Calculations on beryllium silicate [P-42m] with r²SCAN yield a cell volume V of 58.38 Å³, a number of atoms in the cell of 7 and a volume per atom of 8.340 Å³. Calculations on PtTiSi [F-43m] with r2SCAN+rVV10 yield a cell volume V of 200.6 Å³, a number of atoms in the cell of 12 and a volume per atom of 16.72 Å³. Calculations on CrNbCN [P3m1] with r²SCAN yield a cell volume V of 39.48 Å³ and a number of atoms in the cell of 4. Calculations on TaLuN$_2$ [P6$_3$/mmc] with HSE yield a cell volume V of 92.20 Å³ and a number of formula units Z of 2. With GGA-PBE, we obtain for Na2Ba3Sr3 [R3m] a cell volume V (hexagonal axes, 24 atoms) of 1334 Å³ and a volume per atom of 55.60 Å³. Calculations on ZrPbP$_2$O$_8$ [P-3m1] with HSE yield a cell volume V of 172.9 Å³ and a number of atoms in the cell of 12. Calculations on MoSb$_{12}$As$_{11}$Te$_{35}$I [Pm] with r2SCAN+rVV10 yield a cell volume V of 1889 Å³ and a number of formula units Z of 1. With rSCAN, we obtain for AlScN$_2$ [Pmmn] a cell volume V of 78.92 Å³ and a number of formula units Z of 2. Calculations on strontium orthosilicate [I4/mmm] with WC yield a cell volume V of 167.5 Å³ and a number of atoms in the cell of 14. Calculations on CdZn$_5$S$_2$Se$_4$ [P1] with GGA-PBEsol yield a cell volume V of 265.6 Å³, a number of atoms in the cell of 12 and a volume per atom of 22.13 Å³. Calculations on CoPt$_3$Fe$_4$ [P-1] with PET-OMat-S (machine-learned potential) yield a cell volume V (8 atoms) of 106.7 Å³. Calculations on In5Ga3P8 [C2/m] with SevenNet-0 (machine-learned potential) yield a cell volume V (32 atoms) of 624.9 Å³. Calculations on Ga$_3$Cu$_3$Pd [P6$_3$/m] with r²SCAN yield a cell volume V (Z = 2) of 188.6 Å³. With DFT-LDA, we obtain for CdO [Fm-3m] a cell volume V of 100.5 Å³ and a number of formula units Z of 4. With GGA-PBEsol, we obtain for Sc2InAlN4 [P4mm] a cell volume V of 87.73 Å³ and a number of formula units Z of 1. Calculations on Rh$_4$CdLa$_3$O$_{14}$ [C2] with r²SCAN yield a cell volume V (Z = 2) of 556.2 Å³. Calculations on SnCr$_7$ [Pm-3] with r2SCAN+rVV10 yield a cell volume V (Z = 1) of 100.1 Å³. With GGA-PBE, we obtain for Mn$_3$CrO$_8$ [C2/m] a cell volume V of 226.8 Å³ and a number of atoms in the cell of 24. Calculations on TiMnIrNi [Pmmm] with MACE-MPA-0 (machine-learned potential) (remark: not the ground state) yield a cell volume V of 54.11 Å³ and a number of formula units Z of 1. Calculations on thallium(I) arsenate [P-43n] with SevenNet-0 (machine-learned potential) yield a cell volume V (Z = 2) of 344.1 Å³. Calculations on PSiF7 [P-1] with DFT-LDA yield a cell volume V (18 atoms) of 219.4 Å³. With GGA-PBEsol, we obtain for fluorite-type PtGa2 [Fm-3m] a cell volume V (12 atoms) of 207.7 Å³. Calculations on oxygen [Fmmm] with r2SCAN+rVV10 yield a cell volume V of 109.5 Å³ and a number of atoms in the cell of 8. With r²SCAN, we obtain for rock-salt lanthanum nitride [Fm-3m] a cell volume V of 149.3 Å³ and a number of formula units Z of 4. With PET-OMat-S (machine-learned potential), we obtain for Zr$_2$TaC$_2$ [P6$_3$/mmc] a cell volume V (10 atoms) of 149.4 Å³. With SCAN+rVV10, we obtain for Cs4TeSeS4 [Cm] a cell volume V of 700.3 Å³ and a number of formula units Z of 2. With MACE-MPA-0 (machine-learned potential), we obtain for Hf2VCN2 [I4mm] (remark: not the ground state) a cell volume V of 133.5 Å³ and a number of atoms in the cell of 12. With EAM (force field), we obtain for AuBe5-type Ni$_5$Zr a cell volume V of 291.6 Å³ and a number of atoms in the cell of 24. Calculations on Ta4Mn3 [I4/mmm] with r²SCAN yield a cell volume V (Z = 2) of 206.3 Å³ and a volume per atom of 14.74 Å³. With rev-vdW-DF2, we obtain for Bi2TeS2 [P321] a cell volume V of 2112 Å³, a number of formula units Z of 14 and a volume per atom of 30.17 Å³. With HSE, we obtain for BeCdSn2P4 [I-4, #82] a cell volume V (Z = 2) of 358.9 Å³ and a volume per atom of 22.43 Å³. With GGA-PBEsol, we obtain for Hf2TiRu3Fe3Pb3 [Imm2] a cell volume V (Z = 2) of 375.0 Å³.